PW91 gives WMoO6 in P4mm a cell volume V of 115.6 Å³ and a number of formula units Z of 1.

r²SCAN predicts that Y₇AlN₈ in #8 has a unit cell volume (32 atoms) of 523.3 Å³.